First-principles data

Cd5O6Zn (space group C2/m, No. 12) by DFT (r2SCAN) => modulus of rigidity 55 GPa, elastic modulus (E) 146 GPa
Al2O5Si (space group Pnnm, No. 58), silicon self-interstitial by DD-RSH-CAM => (2+/4+) transition level above the valence band 3.60 eV, (2+/4+) transition level below the conduction band 5.79 eV, (1+/2+) double donor level above the valence band 6.66 eV, (1+/2+) double donor level below the conduction band 2.74 eV, (0/1+) donor level above the valence band 6.87 eV, (0/1+) donor level below the conduction band 2.53 eV
Cu3O6Se (space group Cmc21, No. 36) by hybrid DFT (HSE06) => calculated band-gap energy 0.00 eV
Cl7FrPu2 (space group Cmmm, No. 65) by r2SCAN+rVV10 => magnetization M 0.00 μB/atom
AlGdPd (space group Pnma, No. 62) by DFT (r2SCAN) => elastic stiffness C11 137 GPa, elastic stiffness C12 70.0 GPa, elastic stiffness C13 80.6 GPa, elastic stiffness C22 151 GPa, elastic stiffness C23 85.6 GPa, elastic stiffness C33 135 GPa
K2Se4SnZn (space group I-42m, No. 121) by r2SCAN+rVV10 => DOS effective mass md* of the conduction band 1.0 mₑ, effective DOS Nc (T = 300 K) 2.5e+19 cm^-3, energy of the next conduction band above the lowest one 1.63 eV, effective mass (holes) 0.94 mₑ, hole DOS effective mass 2.9 mₑ, VB effective density of states at room temperature 1.2e+20 cm^-3
Al4Ga3PdSr2 (space group P-4m2, No. 115) by DFT (r2SCAN) => color coordinate L* 80, a* value -3, CIELAB b* (+ yellow, − blue) -1, C* value in CIELAB color space 3
GaSn2Zr (space group I4/mmm, No. 139) by OFR2 => mean density of states in a window of roughly ±0.4 eV centred on EF 0.637 states/eV per atom
MnO4V (space group Imma, No. 74), at 600 K by r2SCAN+U => phonon frequency at which cumulative κ_lat reaches 50% of the total 106 1/cm, phonon frequency at which cumulative κ_lat reaches 90% of the total 388 1/cm
HfS6Sn2, 2D sheet, +2.4% biaxial strain in its plane by DFT (r2SCAN) => electron affinity χ 5.69 eV
Hf5S8Se2 (space group C2/m, No. 12) by r2SCAN+D3(BJ) => average volume per atom 23.0 Å³/atom
non-crystalline Ta18Al14.8O67.2 by r2SCAN+rVV10 (remark: a learned potential made the glass; this method failed its lab check; its conductivities tend to be low) => Allen-Feldman thermal conductivity at 100 K 0.354 W/mK, Allen-Feldman thermal conductivity at 150 K 0.500 W/mK, Allen-Feldman thermal conductivity at 200 K 0.609 W/mK, Allen-Feldman thermal conductivity at 250 K 0.690 W/mK, Allen-Feldman thermal conductivity at 400 K 0.832 W/mK, Allen-Feldman thermal conductivity at 500 K 0.881 W/mK